Simulation summary

crystal, symmetry, theory, result
CaPtSn2, P21/m, r2SCAN, Ca 3d contribution to N(EF) in states per eV per Ca atom 0.29; Pt 5d contribution to N(EF) in states per eV per Pt atom 0.25; Sn 5s contribution to N(EF) in states per eV per Sn atom 0.043; Sn 5p contribution to N(EF) in states per eV per Sn atom 0.39
hexagonal Zr5GaSn3, P63/mcm, r2SCAN, Zr 4d contribution to N(EF) in states per eV per Zr atom 0.91; Ga 4s contribution to N(EF) in states per eV per Ga atom 0.008; Ga 4p contribution to N(EF) in states per eV per Ga atom 0.32; Sn 5s contribution to N(EF) in states per eV per Sn atom 0.007; Sn 5p contribution to N(EF) in states per eV per Sn atom 0.14
Y2MgRu5Si2, P4/mbm, r2SCAN, Y 4d contribution to N(EF) in states per eV per Y atom 0.37; Ru 4d contribution to N(EF) in states per eV per Ru atom 1.20; Si 3p contribution to N(EF) in states per eV per Si atom 0.21
orthorhombic La2InGa2, Cmmm, r2SCAN, La 5d contribution to N(EF) in states per eV per La atom 0.67; La 4f contribution to N(EF) in states per eV per La atom 0.070; In 5s contribution to N(EF) in states per eV per In atom 0.013; In 5p contribution to N(EF) in states per eV per In atom 0.44; Ga 4s contribution to N(EF) in states per eV per Ga atom 0.022; Ga 4p contribution to N(EF) in states per eV per Ga atom 0.26
cubic LaPtSi, P213, r2SCAN, La 5d contribution to N(EF) in states per eV per La atom 0.64; La 4f contribution to N(EF) in states per eV per La atom 0.071; Pt 5d contribution to N(EF) in states per eV per Pt atom 0.20; Si 3p contribution to N(EF) in states per eV per Si atom 0.32
TiGaAl2, P4/mmm, r2SCAN, Ti 3d contribution to N(EF) in states per eV per Ti atom 1.38; Ga 4s contribution to N(EF) in states per eV per Ga atom 0.053; Ga 4p contribution to N(EF) in states per eV per Ga atom 0.26; Al 3p contribution to N(EF) in states per eV per Al atom 0.14
orthorhombic Ti3Ru4Ge, Pmmm, r2SCAN, Ti 3d contribution to N(EF) in states per eV per Ti atom 0.20; Ru 4d contribution to N(EF) in states per eV per Ru atom 0.068; Ge 4s contribution to N(EF) in states per eV per Ge atom 0.009; Ge 4p contribution to N(EF) in states per eV per Ge atom 0.045
orthorhombic Ca2Au2Bi, Cmmm, r2SCAN+rVV10, Ca 3d contribution to N(EF) in states per eV per Ca atom 0.19; Au 5d contribution to N(EF) in states per eV per Au atom 0.030; Bi 6s contribution to N(EF) in states per eV per Bi atom 0.024; Bi 6p contribution to N(EF) in states per eV per Bi atom 0.33
Sr3Pt7Au2, R-3m, r2SCAN, Sr 4d contribution to N(EF) in states per eV per Sr atom 0.19; Pt 5d contribution to N(EF) in states per eV per Pt atom 0.66; Au 5d contribution to N(EF) in states per eV per Au atom 0.15
hexagonal SrPt3ZnB, P6/mmm, r2SCAN, Sr 4d contribution to N(EF) in states per eV per Sr atom 0.23; Pt 5d contribution to N(EF) in states per eV per Pt atom 0.18; Zn 3d contribution to N(EF) in states per eV per Zn atom 0.008; B 2p contribution to N(EF) in states per eV per B atom 0.32
cubic Ca4MgAg, F-43m, r2SCAN, Ca 3d contribution to N(EF) in states per eV per Ca atom 0.78; Ag 4d contribution to N(EF) in states per eV per Ag atom 0.024
monoclinic Pb2MnSbO8, C2/m, r2SCAN, Pb 6s contribution to N(EF) in states per eV per Pb atom 0.020; Pb 6p contribution to N(EF) in states per eV per Pb atom 0.003; Mn 3d contribution to N(EF) in states per eV per Mn atom 0.35; Sb 5s contribution to N(EF) in states per eV per Sb atom 0.009; Sb 5p contribution to N(EF) in states per eV per Sb atom 0.003; O 2p contribution to N(EF) in states per eV per O atom 0.049
AuIn2Te, Pmn21, r2SCAN+rVV10, Au 5d contribution to N(EF) in states per eV per Au atom 0.054; In 5s contribution to N(EF) in states per eV per In atom 0.10; In 5p contribution to N(EF) in states per eV per In atom 0.13; Te 5s contribution to N(EF) in states per eV per Te atom 0.019; Te 5p contribution to N(EF) in states per eV per Te atom 0.12
tetragonal IrPdZnGa, P4mm, r2SCAN, Ir 5d contribution to N(EF) in states per eV per Ir atom 0.25; Pd 4d contribution to N(EF) in states per eV per Pd atom 0.20; Zn 3d contribution to N(EF) in states per eV per Zn atom 0.008; Ga 4s contribution to N(EF) in states per eV per Ga atom 0.038; Ga 4p contribution to N(EF) in states per eV per Ga atom 0.21
tetragonal Mg4Ni3Cu, P4/mmm, r2SCAN, Ni 3d contribution to N(EF) in states per eV per Ni atom 0.51; Cu 3d contribution to N(EF) in states per eV per Cu atom 0.067
Ba2InGe, Amm2, r2SCAN, Ba 5d contribution to N(EF) in states per eV per Ba atom 0.44; In 5s contribution to N(EF) in states per eV per In atom 0.014; In 5p contribution to N(EF) in states per eV per In atom 0.62; Ge 4s contribution to N(EF) in states per eV per Ge atom 0.003; Ge 4p contribution to N(EF) in states per eV per Ge atom 0.17
monoclinic Ce2NiIr, P21/m, r2SCAN, Ce 5d contribution to N(EF) in states per eV per Ce atom 0.66; Ce 4f contribution to N(EF) in states per eV per Ce atom 2.09; Ni 3d contribution to N(EF) in states per eV per Ni atom 0.21; Ir 5d contribution to N(EF) in states per eV per Ir atom 0.14
tetragonal La3CuAg2, P4/mmm, r2SCAN, La 5d contribution to N(EF) in states per eV per La atom 1.02; La 4f contribution to N(EF) in states per eV per La atom 0.12; Cu 3d contribution to N(EF) in states per eV per Cu atom 0.13; Ag 4d contribution to N(EF) in states per eV per Ag atom 0.063
Sc2CuSi, Amm2, r2SCAN, Sc 3d contribution to N(EF) in states per eV per Sc atom 0.70; Cu 3d contribution to N(EF) in states per eV per Cu atom 0.084; Si 3p contribution to N(EF) in states per eV per Si atom 0.10
rhombohedral RaAgF6, R-3m, r2SCAN, Ag 4d contribution to N(EF) in states per eV per Ag atom 1.54; Ra 6d contribution to N(EF) in states per eV per Ra atom 0.030; F 2p contribution to N(EF) in states per eV per F atom 0.44
Nb2Co3Zn, P63/mmc, r2SCAN, Nb 4d contribution to N(EF) in states per eV per Nb atom 1.00; Co 3d contribution to N(EF) in states per eV per Co atom 0.91; Zn 3d contribution to N(EF) in states per eV per Zn atom 0.025
monoclinic Ti4Au2Zn5, P2/m, r2SCAN, Ti 3d contribution to N(EF) in states per eV per Ti atom 1.06; Au 5d contribution to N(EF) in states per eV per Au atom 0.11; Zn 3d contribution to N(EF) in states per eV per Zn atom 0.013
monoclinic AgIn3Bi, P21/m, r2SCAN+rVV10, Ag 4d contribution to N(EF) in states per eV per Ag atom 0.048; In 5s contribution to N(EF) in states per eV per In atom 0.11; In 5p contribution to N(EF) in states per eV per In atom 0.31; Bi 6s contribution to N(EF) in states per eV per Bi atom 0.035; Bi 6p contribution to N(EF) in states per eV per Bi atom 0.53
tetragonal MgAgSn, I4/mmm, r2SCAN, Ag 4d contribution to N(EF) in states per eV per Ag atom 0.026; Sn 5s contribution to N(EF) in states per eV per Sn atom 0.086; Sn 5p contribution to N(EF) in states per eV per Sn atom 0.42